Simulation summary

[optB88-vdW] ZrTiCN [#99]: volume of the conventional unit cell (Z = 2) = 91.61 Å³
[PET-OMAD-S+D3(BJ) (machine-learned potential)] P2Te3 [#62]: volume of the conventional unit cell (20 atoms) = 474.2 Å³
[DFT-PBEsol] nickel disilicide [#164]: unit-cell volume = 37.21 Å³, number of atoms in the cell = 3
[PET-OMat-S (machine-learned potential)] mercuric selenide [#59]: volume of the conventional unit cell (12 atoms) = 405.7 Å³
[DFT (LDA)] silver antimony selenide [#166]: unit cell volume (hexagonal axes, 12 atoms) = 268.7 Å³
[PET-MAD-S 1.6 (machine-learned potential)] PbSi4C4Sn [Cm]: unit-cell volume (Z = 2) = 277.2 Å³, volume per atom = 13.86 Å³
[DFT (LDA)] Hg8SeS3Te4 [C2]: unit cell volume = 941.7 Å³, number of formula units Z = 2, volume per atom = 29.43 Å³
[WC] In2AsSb [#156]: cell volume V = 127.6 Å³, number of atoms in the cell = 4, volume per atom = 31.90 Å³
[DFT (r2SCAN)] TiZn2Sr2N4 [#2]: cell volume V = 274.0 Å³, number of formula units Z = 2
[DFT-PBEsol] Sn6GeSi5 [#156]: conventional cell volume (12 atoms) = 323.9 Å³, volume per atom = 26.99 Å³
[DFT-PBEsol] Co7Mo [#187]: unit-cell volume = 85.96 Å³, number of formula units Z = 1
[DFT-PBEsol] Cd2BaRb2Se4 [#12]: unit-cell volume (Z = 2) = 588.7 Å³, volume per atom = 32.71 Å³
[DFT (r2SCAN)] Cu2OsZr2Ca [#164]: cell volume = 114.1 Å³, number of formula units Z = 1
[r2SCAN+U] Co3(AsO4)2 [P21/c]: cell volume (Z = 4) = 585.0 Å³
[BLYP] Sr3CaHg2Sn2 [P-4m2]: unit-cell volume = 269.4 Å³, number of atoms in the cell = 8
[r2SCAN+rVV10] AlNiF6 [#12]: unit cell volume = 171.7 Å³, number of formula units Z = 2